Computed values

Calculations on rhombohedral Fe$_2$Co$_2$Ge [R$\bar{3}$m, #166] (transition: Curie) with PBE linear response, Monte Carlo yield a Curie temperature from linear response of 1226 K. With r²SCAN, we obtain for Sr3IrN [Pnma] a ΔH$_f$ of -0.3 eV atom⁻¹.